Crystal  Symmetry  Method  net magnetic moment μ [μB per atom]
AgBiS2  Fd-3m  r2SCAN+rVV10  0.00